* YHfP₂ [R3̄m]: LDA cell volume V (hexagonal axes) 227.8 Å³, number of atoms in the cell 12, volume per atom 18.98 Å³
* Hf₂CuZnSi₄ [P4̄m2]: PET-OMAD-S (machine-learned potential) unit cell volume 120.5 Å³, number of formula units Z 1
* LiHfNO [P-6m2]: GGA-PBEsol cell volume V (Z = 1) 47.28 Å³
* Ba₂AlNbO₆ (barium aluminum niobate) [Fm3̄m]: N12-SX unit cell volume (40 atoms) 503.2 Å³
* DyInI₃Cl [P2₁/c]: r2SCAN+rVV10 volume of the conventional unit cell 929.5 Å³, number of formula units Z 4, volume per atom 38.73 Å³
* HfZr3S8 [Cmmm]: GGA-PBEsol unit cell volume 467.2 Å³, number of formula units Z 2, volume per atom 19.47 Å³
* ZnMg₂ [I4/mcm]: PET-OMat-S (machine-learned potential) unit cell volume (12 atoms) 239.1 Å³
* EuAlSiH [P3m1]: r²SCAN cell volume V 70.32 Å³, number of atoms in the cell 4